Q: What does hybrid DFT (HSE06) give for N replacing O in monazite-type bismuth orthoarsenate (site 4e at 0.36 0.6 0.03)?
A: The transition level above valence band (+1/0) is 0.92 eV, the transition level below conduction band (+1/0) is 3.90 eV, the transition level above valence band (0/-1) is 1.48 eV and the transition level below conduction band (0/-1) is 3.34 eV.

Q: What does r2SCAN shifted to the HSE06 gap give for CuMgGe2O6 (C2/c, monoclinic)?
A: The onset of direct absorption at 1 per μm is 3.58 eV, the calculated onset above band gap is 0.00 eV, the onset of direct absorption at 10 per μm is 4.33 eV, the direct absorption at 589 nm is 0.00 per μm and the efficiency of an ideal solar cell 0.5 μm thick by direct absorption is 0.8 %.

Task: estimate the DFT (r2SCAN) result for zinc metasilicate (R32, rhombohedral).
Answer: lowest optical phonon at the zone centre (negative if imaginary) 90.61 cm⁻¹, mean lattice thermal conductivity at 300 K 7.498 W/(m K), lattice thermal conductivity across the c axis at 300 K 6.941 W/(m K) and mean lattice thermal conductivity at 300 K with a single isotope of each element 7.612 W/(m K)

Q: What does DFT (PBEsol) give for B2 ScCu (Pm-3m)?
A: The density of states within about 0.2 eV of the Fermi level is 0.676 states/eV per atom, the mean Fermi velocity is 4.881 10⁵ m/s, the shear modulus (Hill average) is 43.28 GPa, the Young's modulus (Hill average) is 113.2 GPa, the elastic constant C11 is 140.4 GPa and the elastic constant C12 is 76.39 GPa.

Q: What does r2SCAN+rVV10 give for BaAuI6 (P-1)?
A: The field gradient Vzz (Ba) is 3.07 ×10²¹ V/m², the field gradient's asymmetry (Ba) is 0.93, the quadrupole coupling size (Ba) is 17.5 MHz and the highest NQR line (Ba) is 9.92 MHz.

Q: What does r2SCAN+rVV10 give for Rb2CePaTe4 (P2/m, monoclinic)?
A: The plasma frequency is 0.66 eV, the rms Fermi velocity is 1.79 ×10⁵ m/s, the resistivity times mean free path is 219 ×10⁻¹⁶ Ω m², the lowest plasma frequency is 0.52 eV, the highest plasma frequency is 0.79 eV and the resistivity times mean free path along best axis is 158 ×10⁻¹⁶ Ω m².

Task: estimate the DFT (r2SCAN) result for Ba3Hf2O7 (I4/mmm, tetragonal) (-1.5% biaxial strain in the (100) plane).
Answer: lowest optical phonon at the zone centre (negative if imaginary) 64.65 cm⁻¹, mean electronic relative permittivity 4.186 and long-wavelength refractive index (mean over directions) 2.046

Q: What does r2SCAN+SOC give for holes in zinc tungsten oxide (C2/c, monoclinic)?
A: The highest power factor over relaxation time (300 K) is 12 ×10¹⁰ W/(m K² s), the highest power factor over relaxation time (600 K) is 25 ×10¹⁰ W/(m K² s) and the highest power factor over relaxation time (900 K) is 35 ×10¹⁰ W/(m K² s).

Q: What does DFT (r2SCAN) give for NbNi6Te2 (I4mm)?
A: The interband ε2 (0.5 eV) is 54, the interband ε2 (0.75 eV) is 50, the interband ε2 (1 eV) is 46, the interband ε2 (1.25 eV) is 34, the interband ε2 (1.5 eV) is 32 and the interband ε2 (2 eV) is 27.

Q: What does DFT (r2SCAN) give for IrZn2Ge (P63/mmc, hexagonal)?
A: The states at Fermi level with spin-orbit coupling is 0.18 per eV per atom.

Task: estimate the r2SCAN+U result for Ag3Ni3PtO8 (C2/m, monoclinic).
Answer: net magnetic moment 0.20 μB per atom

Q: What does DFT (r2SCAN) give for YSbS3 (P21/m, monoclinic) (remark: doubtful)?
A: The static dielectric constant is 27.1.

Q: What does r2SCAN+U give for NiMnTi2O6 (R3, rhombohedral)?
A: The gap slope with pressure is -16.1 meV/GPa, the calculated gap slope with log volume is 2.99 eV, the calculated least direct gap slope with log volume is 3.02 eV, the log moment slope with log volume is 0.07 and the hydrostatic bulk modulus is 186 GPa.

Q: What does r2SCAN+rVV10 give for MnSc2HfSe6 (P2/c)?
A: The calculated least direct gap is 0.99 eV.

Q: What does DFT (r2SCAN) give for Sr2HgAs2 (Cmc21, orthorhombic)?
A: The formation energy is -1.07 eV per atom.

Task: estimate the r2SCAN with HSE06 band edges result for Mn replacing Mg in bridgmanite (magnesium metasilicate) (in the growth that favours it most).
Answer: formation energy with Fermi level at valence band top (charge +3) -4.46 eV, formation energy with Fermi level at valence band top (charge +2) -4.27 eV, formation energy with Fermi level at valence band top (charge +1) -2.52 eV, formation energy with Fermi level at valence band top (charge 0) 0.25 eV and formation energy with Fermi level at valence band top (charge -1) 8.21 eV

Q: What does G0W0@r2SCAN give for Ge2Se3 (R-3m, rhombohedral)?
A: The lifetime of electrons at 2 eV by G0W0 is 16.3 fs, the inelastic mean free path of electrons at 2 eV by G0W0 is 7.2 nm, the inelastic mean free path of electrons at 5 eV by G0W0 is 1.3 nm, the lifetime of holes at 2 eV by G0W0 is 6.6 fs and the inelastic mean free path of holes at 2 eV by G0W0 is 3.13 nm.

Q: What does hybrid DFT (HSE06) give for a BaSrMgAsP(0 1 0) slab (Cmc21, orthorhombic) (terminated by Ba over As, from the bulk band edges)?
A: The surface ionization energy is 3.21 eV.

Task: estimate the Meep, on r2SCAN with the gap of HSE06 result for RbTaN2 (I-42d, tetragonal).
Answer: wire-grid extinction ratio at 248 nm 23.8 dB and wire-grid transmittance at 248 nm 44 %

Task: estimate the hybrid DFT (HSE06) result for a potassium ozonide(2 1 1) slab (I4/mcm, tetragonal) (terminated by O over 2 K, from the bulk band edges).
Answer: surface ionization energy 6.47 eV

Task: estimate the DFT (r2SCAN) result for Hf8Pd3Cu (P4/mmm).
Answer: interband ε2 (0.5 eV) 47, interband ε2 (0.75 eV) 38, interband ε2 (1 eV) 29, interband ε2 (1.25 eV) 29, interband ε2 (1.5 eV) 24 and interband ε2 (2 eV) 26

Q: What does rVV10 give for TaWZr2S8 (P3m1)?
A: The bulk modulus is 49 GPa.

Q: What does DFT (r2SCAN) give for Ca2Cu3GaGe4 (P-4m2, tetragonal)?
A: The electrons per atom (filled shells, Cu 3d) is 9.7, the band centre from the Fermi level (filled shells, Cu 3d) is -3.51 eV, the electrons per atom (filled shells, Ga 4s) is 1.1, the band centre from the Fermi level (filled shells, Ga 4s) is -7.55 eV, the electrons per atom (filled shells, Ga 4p) is 2.3 and the band centre from the Fermi level (filled shells, Ga 4p) is -4.65 eV.

Q: What does r2SCAN+rVV10 give for ordered SnS0.5Te0.25Se0.25 (Pm, monoclinic)?
A: The hole mass (harmonic mean over directions) is 0.323 m_e, the highest zone-centre vibration of the computed cell is 264.7 cm⁻¹ and the energy of mixing from Sn2STe and Sn2SSe in the Pmn21 structure is 5.810 meV/atom.

Task: estimate the PBEsol+DMFT result for Ti2CrIr2NiAl2 (P-4m2, tetragonal).
Answer: largest lasting moment of a d shell in the paramagnet 1.515 μB, largest instantaneous moment of a d shell 2.409 μB and mass enhancement of the quasiparticles 2.202

Q: What does DFT (r2SCAN) give for Zr2Se (P63/mmc, hexagonal)?
A: The mass that the first step takes up as Mg is 9.3 %.

Q: What does r2SCAN+U+rVV10 shifted to the HSE06 gap give for Ba2MnCl6 (P21/c, monoclinic)?
A: The refractive index at long wavelengths is 1.77, the electronic permittivity is 3.14, the refractive index at 589 nm is 1.80, the birefringence at long wavelengths is 0.021, the birefringence at 589 nm is 0.022 and the Abbe number is 44.

Q: What does r2SCAN+U give for TiNb3O2Cl7 (C2/c, monoclinic)?
A: The mean electron effective mass is 6.90 electron masses.

Task: estimate the DFT (r2SCAN) result for Ho2Al3Si2 (C2/m, monoclinic).
Answer: mean Bader charge (Ho) 1.36 e, mean Bader charge (Al) 0.32 e and mean Bader charge (Si) -1.85 e

Task: estimate the DFT (r2SCAN) result for Cu2ZnSnSeS3 (P1, triclinic) (remark: without LO-TO splitting).
Answer: highest zone-center phonon frequency 333 cm⁻¹

Task: estimate the DFT (r2SCAN) result for La12Co6Si (Im-3).
Answer: mean Bader charge (La) 0.87 e, mean Bader charge (Co) -1.33 e and mean Bader charge (Si) -1.95 e

Q: What does r2SCAN+rVV10 with HSE06 band edges give for La2O3(0001) (P-3m1)/YOF(0001) (R-3m)?
A: The valence offset (film less substrate) is -0.31 eV and the conduction offset (film less substrate) is -1.70 eV.